First-principles data

DFT-r2SCAN gives Nb5CrRu4 in P4/mmm a Θ_CW of 64 K.

r²SCAN+U gives K3Mg2NiF9 in P-3m1 a Θ_CW of -2.3 K.

r²SCAN+U predicts that Ti3TaO8 in P2 has a Θ_CW of 2.4 K.

r²SCAN+U gives Fe3O2(BO3) in Pbam a Θ_CW of -187 K.

DFT-r2SCAN gives Zr3Ti2Ir3 in P6_3/mcm a Θ_CW of 68 K.

r²SCAN+rVV10 predicts that TlGdSeS in R3m has a Θ_CW of -16 K.

DFT-r2SCAN gives Nb7Ni6 in R-3m a Θ_CW of 40 K.

r²SCAN+rVV10 predicts that C26H20MnN10O4S2 in P-1 has a Θ_CW of -0.21 K.

r²SCAN+U predicts that Mn3(PO4)2 in P-1 has a Θ_CW of -53 K.

DFT-r2SCAN gives Na2Mn2S3 in C2/c a Θ_CW of -1070 K.

r²SCAN+rVV10 gives RbRe2O2F9 in P2/c a Θ_CW of -1.4 K.

r²SCAN+U predicts that TiTaO4 in Cmm2 has a Θ_CW of 32 K.

DFT-r2SCAN gives MgMnSe2 in R-3m a Θ_CW of -132 K.

DFT-r2SCAN predicts that CoFeN2 in R3m has a Θ_CW of -2840 K.

DFT-r2SCAN predicts that Sr3RhO6 in R-3 has a Θ_CW of -49 K.

DFT-r2SCAN predicts that V5MoAl2 in P-4m2 has a Θ_CW of 108 K.

DFT-r2SCAN predicts that V2CrGa in P4_2/mmc (remark: The state that began with all its spins parallel has moments of quite other sizes and reversed spins on V, and lies 84 meV per spin above this order in r2SCAN, which is far less than spins in those directions do in the model. So its spins don't follow the model, and none of these values can be relied on) has a Θ_CW of -2850 K.

r²SCAN+rVV10 gives FrOsCl6 in C2/c a Θ_CW of -76 K.

DFT-r2SCAN predicts that ScV6Ga6 in Immm has a Θ_CW of -323 K.